First-principles data

rVV10 predicts that InSbSe4 (P2/m) has a volume of the conventional unit cell of 156.9 Å³, a number of atoms in the cell of 6 and a volume per atom of 26.14 Å³.

PBEsol gives HgCdSeTe (R3m) a volume of the conventional unit cell (hexagonal axes) of 378.3 Å³ and a number of formula units Z of 3.

r2SCAN+rVV10 gives barium pernitride (I4/mmm) a volume of the conventional unit cell of 110.0 Å³ and a number of atoms in the cell of 6.

PBE gives tetragonal PbTiO3 (P4mm) a volume of the conventional unit cell (5 atoms) of 70.00 Å³.

PBEsol gives Ni2SSe (P42/mcm) a volume of the conventional unit cell of 133.5 Å³, a number of atoms in the cell of 8 and a volume per atom of 16.69 Å³.

r2SCAN gives Y4Mg3Ag10 (Cmce) a volume of the conventional unit cell (68 atoms) of 1402 Å³.

HSE06 predicts that BaPt2Ag2Au intermetallic (Cccm) has a volume of the conventional unit cell (Z = 4) of 508.2 Å³ and a volume per atom of 21.17 Å³.

PBEsol predicts that Ag2MgSe2SnTe2 (C2) has a volume of the conventional unit cell (Z = 2) of 473.4 Å³.

PBE predicts that C3GeSi4 (P-43m) has a volume of the conventional unit cell of 103.6 Å³, a number of formula units Z of 1 and a volume per atom of 12.95 Å³.

r2SCAN predicts that boron carbide (Cm) has a volume of the conventional unit cell of 216.3 Å³, a number of formula units Z of 6 and a volume per atom of 7.210 Å³.

r2SCAN gives MgZn5Se6 (magnesium zinc selenide) (P3m1) a volume of the conventional unit cell of 279.6 Å³ and a number of formula units Z of 1.

PW91 gives Mn6IrNi intermetallic (P-6m2) a volume of the conventional unit cell of 89.98 Å³ and a number of atoms in the cell of 8.

r2SCAN predicts that AlNiP (aluminum nickel phosphide) (P6_3/mmc) has a volume of the conventional unit cell of 81.14 Å³ and a number of formula units Z of 2.

Stillinger-Weber (force field) gives Hg7S6Se (R3m) a volume of the conventional unit cell (hexagonal axes) of 1072 Å³ and a number of atoms in the cell of 42.

PBEsol predicts that Cd8SSe3Te4 (C2/m) has a volume of the conventional unit cell of 776.8 Å³ and a number of formula units Z of 2.

PBE gives TaNbP4 (tantalum niobium phosphide) (Cm) a volume of the conventional unit cell of 193.0 Å³ and a number of formula units Z of 2.